Simulation summary

Ni5Fe2Zr2 (C2/m, #12) was studied in DFT-r2SCAN, where its unit cell volume (18 atoms) equals 235.6 Å³.
FeTeO4F (C2/c, #15) was studied in DFT-r2SCAN (remark: not the ground state), where its unit-cell volume (Z = 4) equals 392.2 Å³.
Within DFT-r2SCAN, Bi4Pb3Ni2 (Pmn21, #31) is found to have a unit cell volume (Z = 2) of 517.5 Å³.
Within PET-OMat-S (machine-learned potential), AlW3C2 (P63/mmc, #194) is found to have a unit-cell volume (Z = 2) of 150.1 Å³ and a volume per atom of 12.51 Å³.
ZnCdHfSnO6 (R3) was studied in MACE-MPA-0 (machine-learned potential), where its unit cell volume (hexagonal axes) equals 371.5 Å³ and its number of atoms in the cell equals 30.
Within DFT-HSE06, Fe3Ni3Zn2C2 (Fmmm) is found to have a volume of the conventional unit cell of 444.6 Å³ and a number of atoms in the cell of 40.
Cs2AuCl (P4/mmm) was studied in DFT-HSE06, where its cell volume equals 156.7 Å³, its number of formula units Z equals 1 and its volume per atom equals 39.17 Å³.
Cd2Hg3Te5 (R3m) was studied in PBE0+SOC, where its unit cell volume (hexagonal axes) equals 1051 Å³ and its number of formula units Z equals 3.
BeTe (F-43m) was studied in DFT-PBEsol, where its cell volume (Z = 4) equals 176.7 Å³.
Within DFT-r2SCAN, Nb6FeAl (Pm-3) is found to have a cell volume V (8 atoms) of 135.8 Å³.
HfSiO4 (I41/amd, #141) was studied in PBE0, where its cell volume V equals 258.7 Å³ and its number of atoms in the cell equals 24.
orthorhombic MnP (Pnma) was studied in DFT-PBE, where its unit cell volume (Z = 4) equals 95.77 Å³.
SnAgCuY2 (Pm, #6) was studied in GAM (remark: doubtful: it relaxed to a cell whose proportions differ from the given one's by over 8%), where its unit-cell volume (Z = 1) equals 116.5 Å³.
corundum-type Ti2O3 (R-3c, #167) was studied in SevenNet-0 (machine-learned potential), where its unit-cell volume (hexagonal axes, Z = 6) equals 316.8 Å³ and its volume per atom equals 10.56 Å³.
Within MS-PBEl, TiTaMo2 (Pmmm) is found to have a volume of the unit cell of 64.69 Å³ and a number of formula units Z of 1.
cubic CsMnF3 (Pm-3m) was studied in DFT-PBEsol, where its volume of the unit cell equals 78.70 Å³ and its number of atoms in the cell equals 5.